{"formula": "MgGa", "sg": "I41/a", "xc": "r2SCAN", "bulk modulus K [GPa]": 57}
{"formula": "BiSbAlS4Cl", "sg": "Cm", "case": "in the BiSbAlS4Br lattice", "xc": "HSE06+D3(BJ)", "minimum optical phonon frequency ω_min at the Γ point (imaginary modes negative) [cm-1]": 50.63}
{"formula": "Ba4HfTi3O12", "sg": "I4mm", "xc": "HSE06", "bandgap calculated with spin–orbit coupling (SOC) [eV]": 3.59}
{"formula": "Zr2Si", "sg": "I4/mcm", "xc": "the RPA on the bulk modulus (on r²SCAN's orbitals)", "B_RPA [GPa]": 134.3}